Simulation summary

Q: What does r2SCAN give for CeAcPa2O8 (space group I-4m2)?
A: The energy above the convex hull is 48 meV/atom, the cohesive energy is 7.49 eV atom⁻¹, the mass density is 9.29 g/cm³ and the formation enthalpy with spin-orbit coupling is -3.919 eV atom⁻¹.

Task: estimate the r2SCAN+rVV10 result for Na4Ba3As4 (space group Immm).
Answer: energy above the convex hull 0.0 meV/atom, cohesive energy 3.12 eV atom⁻¹ and mass density 4.41 g/cm³

Q: What does r2SCAN+rVV10 give for SnIr2S5 (space group P2/m)?
A: The energy above the convex hull is 0.0 meV/atom, the cohesive energy is 4.81 eV atom⁻¹, the mass density is 7.11 g/cm³ and the formation enthalpy with spin-orbit coupling is -0.550 eV atom⁻¹.

Q: What does r2SCAN+rVV10 give for RbNaTl2Br4 (space group P2/m)?
A: The energy above the convex hull is 50 meV/atom, the cohesive energy is 2.95 eV atom⁻¹, the mass density is 5.01 g/cm³ and the formation enthalpy with spin-orbit coupling is -1.329 eV atom⁻¹.